CsRbCa2P2 [P4mm]
functional: r²SCAN
hole mass (harmonic mean over directions): 0.950 m_e

SnGe2Br6 [C2/m]
functional: rSCAN
remark: doubtful
hole mass (harmonic mean over directions): 1.592 m_e

SbN$_{2}$F$_{5}$ [Immm]
functional: rev-vdW-DF2
remark: doubtful
hole mass (harmonic mean over directions): 5.601 m_e

Ag$_{2}$SiSe$_{3}$ [Cc]
functional: TASK
remark: doubtful
hole mass (harmonic mean over directions): 1.193 m_e